| Crystal | Space group | experiment | Method | Volume after relaxation with a machine-learning interatomic potential instead of DFT [Å3/atom] | MLIP formation energy (MLIP-relaxed structure, no DFT relaxation) [eV/atom] | ΔE$_{MLIP}$ vs. competing phases (MLIP-relaxed, not DFT-relaxed) [meV atom⁻¹] |
|---|---|---|---|---|---|---|
| Be$_{2}$GaBS$_{5}$ | P1 | - | a learned potential, on a structure that the potential relaxed and DFT didn't | 15.90 | -0.934 | 43 |
| lithium ruthenium zinc germanide LiRuZnGe | F-43m | - | a learned potential, on a structure that the potential relaxed and DFT didn't | 13.31 | -0.223 | 71 |
| K6MnMo2O11 | P-1 | - | a learned potential, on a structure that the potential relaxed and DFT didn't | 17.72 | -2.053 | 74 |
| LaNi4Ga | P6/mmm | - | a learned potential, on a structure that the potential relaxed and DFT didn't | 14.86 | -0.393 | 62 |
| calcium magnesium titanium nitride Ca$_{3}$MgTiN$_{4}$ | P-1 | - | a learned potential, on a structure that the potential relaxed and DFT didn't | 14.55 | -1.180 | 16 |
| SrPtPb$_{3}$ intermetallic | Pm-3m | - | a learned potential, on a structure that the potential relaxed and DFT didn't | 31.53 | -0.037 | 408 |
| copper iron oxide CuFe$_{2}$O$_{4}$ | Imma | CuFe2O4 (phase not stated): formation enthalpy -966.5 kJ/mol (298 K) | a learned potential, on a structure that the potential relaxed and DFT didn't | 10.37 | -1.430 | 40 |
| Y$_{2}$NiPb$_{6}$ intermetallic | Fm-3m | - | a learned potential, on a structure that the potential relaxed and DFT didn't | 26.38 | -0.155 | 202 |